Simulation summary

ZrV4W (F-43m)
functional: r2SCAN
conventional cell volume: 364.1 Å³
number of atoms in the cell: 24
volume per atom: 15.17 Å³

Cd5ZnSeS3Te2 (Cm, monoclinic)
functional: r2SCAN
conventional cell volume: 671.2 Å³
number of formula units Z: 2

HfZr7N8 (C2/m)
functional: r2SCAN
conventional cell volume: 384.0 Å³
number of formula units Z: 2

CaLaCuSe3 (P21/m)
functional: PET-OMat-S (machine-learned potential)
conventional cell volume (Z = 2): 315.4 Å³

CsH (P63/mmc)
functional: r²SCAN+rVV10
conventional cell volume (4 atoms): 151.2 Å³
volume per atom: 37.79 Å³

Al4GaB7N12 (P3m1, trigonal)
functional: r2SCAN
conventional cell volume (24 atoms): 187.9 Å³

Cu5Zn2Al (I4/mmm, tetragonal)
functional: r2SCAN
conventional cell volume: 196.1 Å³
number of atoms in the cell: 16
volume per atom: 12.25 Å³

zero-dimensional perovskite tetracesium lead hexabromide (R-3c, rhombohedral)
functional: vdW-DF-cx
conventional cell volume (hexagonal axes, 66 atoms): 2759 Å³
volume per atom: 41.81 Å³

CaPdSiN (P4/nmm)
functional: HSE06
conventional cell volume: 125.6 Å³
number of formula units Z: 2
volume per atom: 15.70 Å³

BaCdAu2Ga (I-4m2, tetragonal)
functional: LDA
conventional cell volume: 231.1 Å³
number of formula units Z: 2
volume per atom: 23.11 Å³

Cu3SnO5 (C2/c)
functional: r²SCAN+U
conventional cell volume: 846.7 Å³
number of atoms in the cell: 72
volume per atom: 11.76 Å³

ZrCu2Pb (P6_3/mmc, hexagonal)
functional: LAK
conventional cell volume (8 atoms): 148.7 Å³